Formula	Space group	Method	Energy separation ΔE to the next valence band [eV]
Hg3GeO2F6	P-3m1, #164	r2SCAN+rVV10	0.09
LuAgCs2F6	Fm-3m, #225	r2SCAN	0.00
Sr3PoO6	P21/c, #14	r2SCAN	0.00
Bi2SrRa3O9	P-3m1, #164	r2SCAN	0.00
C8H6N4O2	P21/c, #14	r2SCAN+rVV10	0.00
NaLiH2	R-3m	r2SCAN	0.97
Ti2SrF10	C2/c, #15	r2SCAN	0.00
VLi4N3	Ibca, #73	r2SCAN	0.02
Tl2TbBiS4	P2/m	r2SCAN+rVV10	1.05
Bi8La10O27	P1, #1	r2SCAN	0.47
Na2HgCdBr6	R3	r2SCAN+rVV10	0.00
AlTlFr2Cl6	Fm-3m, #225	r2SCAN+rVV10	0.46
Na2AsTe2	P212121, #19	r2SCAN+rVV10	0.00
PaSr2Rb3S6	C2/m, #12	r2SCAN+rVV10	0.07
Rb2CaCe2Se6	C2/m	r2SCAN+rVV10	0.00
Ga2K2As2O	C2/m, #12	r2SCAN	0.01
Cs3HClF	P21/m, #11	r2SCAN+rVV10	0.00
AlZnKF6	Pnma, #62	r2SCAN	0.00
AgCs5Br4	I4/mmm, #139	r2SCAN+rVV10	2.56
VBaO3Cl	Pnma, #62	r2SCAN	0.00
Ca2KCs2Cl7	I4/mmm, #139	r2SCAN+rVV10	0.00
HfCs2Cl2F4	C2/m, #12	r2SCAN+rVV10	0.00
C7H5ClN2O	P21/c, #14	r2SCAN+rVV10	0.00
C10H8FNO2S	P-1, #2	r2SCAN+rVV10	0.06